r2SCAN+rVV10 run on C₃H₅KO₄ [P2₁/c] finished: electron effective mass for density of states calculations = 7.0 m0, effective density of states at the conduction band edge at 300 K = 4.6e+20 cm^-3, energy difference between the first and second conduction bands = 0.00 eV, effective mass of a hole (m*_h) = 18 m0, m*_DOS,h = 18 m0, effective DOS N_v (T = 300 K) = 1.9e+21 cm^-3
r2SCAN+rVV10 run on ordered K₀.₅Li₀.₅I₀.₅Br₀.₅ [P3m1] finished: electron effective mass for density of states calculations = 0.38 m0, effective density of states at the conduction band edge at 300 K = 5.8e+18 cm^-3, energy difference between the first and second conduction bands = 1.30 eV, effective mass of a hole (m*_h) = 2.9 m0, m*_DOS,h = 4.8 m0, effective DOS N_v (T = 300 K) = 2.7e+20 cm^-3
r²SCAN run on RbGdF4 [P4/mmm] finished: electron effective mass for density of states calculations = 13 m0, effective density of states at the conduction band edge at 300 K = 1.2e+21 cm^-3, ΔE to next CB (same spin) = 0.00 eV, opposite-spin CB edge relative to the overall CB minimum = 0.61 eV, effective mass of a hole (m*_h) = 2.9 m0, m*_DOS,h = 3.1 m0
r²SCAN run on rubidium aluminum fluoride (RbAl₂F₇) [P2/m] finished: electron effective mass for density of states calculations = 0.55 m0, effective density of states at the conduction band edge at 300 K = 1e+19 cm^-3, energy difference between the first and second conduction bands = 2.49 eV, effective mass of a hole (m*_h) = 5.8 m0, m*_DOS,h = 11 m0, effective DOS N_v (T = 300 K) = 8.6e+20 cm^-3